First-principles data

Compound  Space group  System  Theory  Result  observed
Si: silicon with 2 Si removed, in charge state +1, structure b62cfa  -  -  Ours   (PBEsol)  energy relative to the starting structure -1.27 eV  -
zinc-blende TiC  -  -  HSEsol  calculated bandgap energy 1.06 eV  -
monoclinic MoNbAgO₆  P2₁, monoclinic  -  PBE0  net magnetic moment μ 0.00 μB per atom  -
cubic Tl₃KCl₄  Pm-3m, cubic  -  r2SCAN+rVV10  atomic volume 31.8 Å³ per atom  -
tetragonal Pb₂CsBr₄Cl  I4/mcm, tetragonal  -  r2SCAN+rVV10  density 5.76 g/cm^3; formation energy with respect to competing phases -4 meV per atom; cohesive energy E_c 3.20 eV atom⁻¹  -
zinc-blende GaP  F-43m, cubic  pressure: 1 GPa  r2SCAN  electron effective mass 0.30 m₀  GaP (zincblende, F-43m) at ambient pressure: electron mass = 0.35 m_e
tetragonal KO₄Br  I4₁/a, tetragonal  Ba substituting for K, 1/4 substitution  optB88-vdW  total magnetization of the cell 1 μB; maximum site-projected spin moment 0.350 μB  -
MoGe  P-6m2  -  revPBE  ρλ perpendicular to the c-axis 25.79 10⁻¹⁶ Ω m²; out-of-plane (c-axis) ρλ product 13.86 10⁻¹⁶ Ω m²  -
tetragonal GaCu₂TlSe₄  I-42m, tetragonal  -  HSE06  calculated min. direct gap 0.28 eV; density 6.24 g/cm^3  -
tetragonal LaOBr  P4/nmm, tetragonal  -  optB86b-vdW  density 6.16 g/cm^3  density = 6.11 g/cm³ (PbFCl type, X-ray density from lattice constants, X-ray diffraction)
monoclinic Be₇Co₂Si₂  Pm, monoclinic  -  PBE  density 4.04 g/cm^3; formation energy with respect to competing phases 39 meV per atom; cohesive energy E_c 4.31 eV atom⁻¹; N(E_F) 0.10 per eV per atom  -
rhombohedral GaInNSb  R3m, rhombohedral  -  r2SCAN  minimum optical phonon frequency ω_min at the Γ point (imaginary modes negative) 61.59 cm-1  -
cubic AgTe₃  Im-3m, cubic  -  rev-vdW-DF2  density 7.16 g/cm^3; formation energy with respect to competing phases 11 meV per atom; N(E_F) 0.64 per eV per atom  -
VCoBe2  I4/mmm  -  r2SCAN  G-modulus 68 GPa; E-modulus 179 GPa  -
trigonal Ac₂Ba₄GeTe₅  P-3m1, trigonal  -  r2SCAN+rVV10  atomic volume 40.6 Å³ per atom  -
orthorhombic GeS  Pnma  sheet, 2 layers  LDA  hole effective mass m_h* harmonically averaged over directions 1.390 m₀  -